Computed values

compound & space group & system & theory & result & experimental value \\
\hline
ZrMoIr2Si2 & Pmc21 & - & PBEsol & density of states within about 0.4 eV of the Fermi energy 0.499 states/eV per atom; GH 116.0 GPa; Young's modulus (Voigt–Reuss–Hill average) 301.4 GPa; Voigt-Reuss-Hill Poisson ratio ν_VRH 0.299; speed of sound (longitudinal, polycrystalline) 5.882 km/s; isotropic aggregate VS 3.148 km/s & - \\
Sc2AlN3 & C2/m & - & MACE-MPA-0 (machine-learned potential) & bulk modulus B 218 GPa & - \\
Na2La2Fe2Cl3 & P-3m1 & double counting: following, kelvin: 600 & PBEsol+DMFT at 600 K & magnetic-ion share of the DMFT DOS at the gap edge where that share is smaller (0 if gapless or if a wide band sets the gap) 0.0 % & - \\
WSiC2 & P-4m2 & - & PBEsol & lowest zone-center optical phonon frequency (negative if imaginary) 189.7 cm^-1 & - \\
Li3Sb (trilithium antimonide) & Fm-3m & -2.25% [111] uniaxial strain, lateral dimensions fixed & HSE06@PBE & theoretical band gap 1.12 eV & unstrained Li3Sb (β, Fm-3m): band gap 1.25 eV \\
Ba3SnO & Imma & (121) face & r2SCAN+rVV10 & valence band maximum below the vacuum level 1.78 eV & - \\
MgS2O7 (magnesium disulfate) & P-1 & - & r2SCAN+rVV10 & V/N 13.1 A^3/atom & - \\
Cs2MoO2S2 & C2/c & - & r2SCAN+rVV10 & V/N 27.5 A^3/atom & - \\
CsAuHg & I-42m & - & HSE06 & theoretical band gap 0.00 eV & - \\
L12 LaPd3 & Pm-3m & (001) in-plane biaxial strain of -1.2% & PBEsol & crystal density 10.75 g/cm3; mean nearest-neighbour (NN) spacing 2.900 Å; shortest Pd–neighbor distance in the first coordination shell 2.900 Å; first-shell Pd bond distance (max.) 2.938 Å; strain perpendicular to the (001) plane 1.405 % & - \\
BaZnO2 & P3121 & - & r2SCAN & formation energy per atom -2.26 eV/atom & - \\
Sr2ZnN2 & I4/mmm & - & PET-MAD-S 1.6 (machine-learned potential) & lowest zone-center optical phonon frequency (negative if imaginary) 119.7 cm^-1 & - \\
TiVRu2 & Fm-3m & - & LDA & V/N 13.3 A^3/atom & - \\
Mg3Sb2 & P-3m1 & at 4 GPa & PBEsol & lowest zone-center optical phonon frequency (negative if imaginary) 83.79 cm^-1 & - \\
Cd3SnSe4 & P4/mmm & - & PBE+SOC & density of states within about 0.2 eV of the Fermi energy 0.157 states/eV per atom & - \\
Li2IrCuZn2 & P-3m1 & - & r2SCAN & shear modulus G 32 GPa; modulus of elasticity 85 GPa & - \\
W4MoC5 & P-6m2 & compare: mixture & LDA & LDA equilibrium volume 10.10 A^3/atom; E_f (LDA) -0.249 eV/atom & - \\
Rh2IrPt4Cu2 & I4/mmm & - & r2SCAN+rVV10 & flat-surface solar absorptance 21 %; plasmonic FOM (−Re ε/Im ε) at 633 nm 0.96; spectral reflectance at 633 nm 77 %; T_vis (daylight, 10 nm thick film) 16 %; 633 nm reflectivity contrast between light polarizations 6 points; ⟨ε2^inter⟩ (λ = 800–2500 nm) 83.5 & - \\
stannite-type Cu2HgSiTe4 & - & - & HSE06 & theoretical minimum vertical gap between the valence and conduction bands 0.88 eV & - \\
NaSc(SO4)2 & R3 & - & r2SCAN & ε_inf 2.34 & - \\
CaY2Se4 & C2/m & - & HSEsol & theoretical minimum vertical gap between the valence and conduction bands 2.66 eV; crystal density 4.51 g/cm3; formation energy with respect to competing phases -5 meV atom⁻¹ & CaY2Se4 (Yb3Se4 type): density 4.47 g/cm³ (X-ray) \\
Cs2CaTa2O7 & I4/mmm & - & r2SCAN+rVV10 & crystal density 6.88 g/cm3; formation energy with respect to competing phases 10 meV atom⁻¹; cohesive energy Ec 6.35 eV/atom & - \\
B2 LuAu & Pm-3m & - & PBEsol & bulk modulus B 109 GPa & - \\
Mg3ZnF8 & C2/m & - & PBEsol & bulk modulus B 103 GPa & - \\